Computed values

rock-salt ScBi in Fm-3m, electrons
functional: HSE06 + SOC
highest power factor normalised by the relaxation time at 300 K: 0.58 ×10¹⁰ W/(m K² s)
highest power factor normalised by the relaxation time at 600 K: 1.9 ×10¹⁰ W/(m K² s)
highest power factor normalised by the relaxation time at 900 K: 5.1 ×10¹⁰ W/(m K² s)

CuGa2AsTe2 in I-4m2, holes
functional: r2SCAN + SOC
remark: The undoped crystal's own electrons and holes change the coefficient by 10 μV/K or more up to 10¹⁹ per cm³ at 600 K and up to 10¹⁹ at 900 K, and the second set's often at heavier doping and lower temperature too. Those values, of which some even have their sign reversed, hang on the gap, and on giving electrons and holes the same relaxation time. r2SCAN usually makes a gap too narrow. HSE06 gives these bands a gap of 0.77 eV
highest power factor normalised by the relaxation time at 300 K: 7.0 ×10¹⁰ W/(m K² s)
highest power factor normalised by the relaxation time at 600 K: 27 ×10¹⁰ W/(m K² s)
highest power factor normalised by the relaxation time at 900 K: 50 ×10¹⁰ W/(m K² s)

WBi6O12 in #148, electrons
functional: HSE06 + SOC
highest power factor normalised by the relaxation time at 300 K: 7.2 ×10¹⁰ W/(m K² s)
highest power factor normalised by the relaxation time at 600 K: 17 ×10¹⁰ W/(m K² s)
highest power factor normalised by the relaxation time at 900 K: 24 ×10¹⁰ W/(m K² s)

ZnMg3O4 in #123, electrons
functional: r2SCAN + SOC
highest power factor normalised by the relaxation time at 300 K: 2.4 ×10¹⁰ W/(m K² s)
highest power factor normalised by the relaxation time at 600 K: 6.7 ×10¹⁰ W/(m K² s)
highest power factor normalised by the relaxation time at 900 K: 12 ×10¹⁰ W/(m K² s)

BaCaTe2 in R-3m, holes
functional: HSE06 + SOC
highest power factor normalised by the relaxation time at 300 K: 5.0 ×10¹⁰ W/(m K² s)
highest power factor normalised by the relaxation time at 600 K: 14 ×10¹⁰ W/(m K² s)
highest power factor normalised by the relaxation time at 900 K: 26 ×10¹⁰ W/(m K² s)

CaC2 in #139, holes
functional: HSE06 + SOC
highest power factor normalised by the relaxation time at 300 K: 8.4 ×10¹⁰ W/(m K² s)
highest power factor normalised by the relaxation time at 600 K: 22 ×10¹⁰ W/(m K² s)
highest power factor normalised by the relaxation time at 900 K: 38 ×10¹⁰ W/(m K² s)

inverse spinel In2MgO4 in #74, holes
functional: HSE06 + SOC
highest power factor normalised by the relaxation time at 300 K: 30 ×10¹⁰ W/(m K² s)
highest power factor normalised by the relaxation time at 600 K: 45 ×10¹⁰ W/(m K² s)
highest power factor normalised by the relaxation time at 900 K: 49 ×10¹⁰ W/(m K² s)

IrPTe in P213, electrons
functional: r2SCAN + SOC
remark: The undoped crystal's own electrons and holes change the coefficient by 10 μV/K or more up to 10¹⁸ per cm³ at 900 K, and the second set's often at heavier doping and lower temperature too. Those values hang on the gap, and on giving electrons and holes the same relaxation time. r2SCAN usually makes a gap too narrow. HSE06 gives these bands a gap of 1.45 eV
maximum PF/τ at 600 K with a Seebeck coefficient of at least 100 μV/K in magnitude: 8.6 ×10¹⁰ W/(m K² s)